Computed values

gallium aluminum chromium sulfide Ga2AlCrS6 [C2/c, no. 15] / r2SCAN meta-GGA / field gradient Vzz (Ga): 3.47 ×10²¹ V/m² / field gradient's asymmetry (Ga): 0.91 / quadrupole coupling size (Ga): 14.3 MHz / highest NQR line (Ga): 8.09 MHz / field gradient Vzz (Al): -1.34 ×10²¹ V/m² / field gradient's asymmetry (Al): 0.03
calcium lanthanum selenide CaLa2Se4 [I-42d, no. 122], (001) surface, top layer half a layer of La, then 2 Se, from the bulk band edges / r2SCAN+rVV10 / surface ionization energy: 4.78 eV
Cu2SiSeS2 [Imm2] / r2SCAN + SOC (remark: The undoped crystal's own electrons and holes change the coefficient by 10 μV/K or more up to 10¹⁹ per cm³ at 600 K and up to 10²⁰ at 900 K, and the second set's often at heavier doping and lower temperature too. Those values, of which some even have their sign reversed, hang on the gap, and on giving electrons and holes the same relaxation time. r2SCAN usually makes a gap too narrow. HSE06 gives these bands a gap of 1.26 eV) / undoped Seebeck coefficient (a, 300 K): -378 μV/K / undoped Seebeck coefficient (a, 600 K): -254 μV/K / undoped Seebeck coefficient (a, 900 K): -220 μV/K / undoped Seebeck coefficient (b, 300 K): -865 μV/K / undoped Seebeck coefficient (b, 600 K): -476 μV/K / undoped Seebeck coefficient (b, 900 K): -321 μV/K
P6/mmm TiB2(10-11) on F-43m TiCoSb(110) / r2SCAN+rVV10 (remark: this method failed a lab check: work of separation) / work of separation: 3.06 J/m²
cobalt vanadium nitride CoV2N3 [Amm2, no. 38] / DFT (PBEsol) / volume: 8.4 Å³ per atom
C18H10N2S2 [Pmn21, no. 31] / r2SCAN+rVV10 / nearest neighbours (C–H): 1.08 Å / nearest neighbours (C–N): 1.31 Å / nearest neighbours (C–C): 1.37 Å / nearest neighbours (C–S): 1.76 Å
Cs2CuF6 [I4/mmm] / r2SCAN meta-GGA / quadrupole coupling size (Cu): 76.6 MHz / highest NQR line (Cu): 38.3 MHz
BaMgCuAs2 [I-4m2] / r2SCAN meta-GGA / nearest neighbours (Cu–As): 2.58 Å / nearest neighbours (Mg–As): 2.58 Å / nearest neighbours (Ba–As): 3.46 Å